Calculated properties

r2SCAN meta-GGA run on ZrPdPtSi2 (I-4m2, No. 119) finished: cell volume V (Z = 2) = 159.5 Å³
PET-MAD-S 1.6+D3(BJ) (machine-learned potential) run on PbHgTe2 (P3m1) finished: volume of the unit cell (Z = 1) = 162.0 Å³
r2SCAN+rVV10 run on HgTeSe2 (C2/m, No. 12) finished: cell volume V = 219.1 Å³, number of formula units Z = 2, volume per atom = 27.39 Å³
HSE06 hybrid DFT run on Hf3TiRh4As4 (P-43m) finished: unit cell volume = 214.1 Å³, number of formula units Z = 1
PET-OMat-S (machine-learned potential) run on Fe4PtNi3 (P4/mmm, No. 123) finished: cell volume = 95.33 Å³, number of atoms in the cell = 8
r2SCAN+rVV10 run on Cd6ZnS7 (R3m) finished: unit cell volume (hexagonal axes) = 1016 Å³, number of formula units Z = 3
SevenNet-0+D3(BJ) (machine-learned potential) run on scheelite-type silver(I) perrhenate finished: unit cell volume (Z = 4) = 345.6 Å³
revPBE run on NaYbS2 (R-3m) finished: unit cell volume (hexagonal axes, 12 atoms) = 280.8 Å³
SevenNet-0 (machine-learned potential) run on Hf4CN3 (R-3m) finished: volume of the conventional unit cell (hexagonal axes, Z = 3) = 285.5 Å³, volume per atom = 11.89 Å³
r2SCAN meta-GGA run on TiZr2N (Immm) finished: unit cell volume (Z = 2) = 135.5 Å³, volume per atom = 16.94 Å³
r2SCAN+rVV10 run on CaGa2I4 (C2/m, No. 12) finished: conventional cell volume = 500.1 Å³, number of formula units Z = 2, volume per atom = 35.72 Å³
DFT (PBEsol) run on Nb2Ru3IrCo2 (Pmm2) finished: unit cell volume = 107.8 Å³, number of formula units Z = 1
DFT (PBEsol) run on W2MoCrC4 (Pmm2, No. 25) finished: unit cell volume = 78.29 Å³, number of formula units Z = 1
DFT-LDA run on Zr3Ir2In3 (P-62m) finished: unit-cell volume (8 atoms) = 154.7 Å³
MACE-MPA-0 (machine-learned potential) run on SnSi3C4 (Amm2, No. 38) finished: cell volume = 189.9 Å³, number of formula units Z = 2
r2SCAN meta-GGA run on Y6CrGe (C2/m, No. 12) finished: volume of the conventional unit cell (32 atoms) = 933.8 Å³, volume per atom = 29.18 Å³